First-principles data

[Boltzmann equation in r2SCAN+U] molybdenum trifluoride (P6₃22), temperature: 300: mean relative phonon linewidth at 300 K (r2SCAN+U) = 2.0 %, relative contribution of phonon coherences to the lattice thermal conductivity at 300 K (BTE, r2SCAN+U) = 3.12 %
[Boltzmann equation in r2SCAN+U] FeAgGe₂O₆ (C2/c), temperature: 300: mean relative phonon linewidth at 300 K (r2SCAN+U) = 3.5 %, relative contribution of phonon coherences to the lattice thermal conductivity at 300 K (BTE, r2SCAN+U) = 23.93 %